Task: estimate the strained cells' levels (r²SCAN, without spin-orbit coupling) result for InGa2Sb3 (Cc).
Answer: deformation potential constant E_1 for electrons 8.3 eV

Task: estimate the strained cells' levels (r²SCAN, without spin-orbit coupling) result for MgZn2S3 (Cmc21).
Answer: deformation potential constant E_1 for electrons 5.6 eV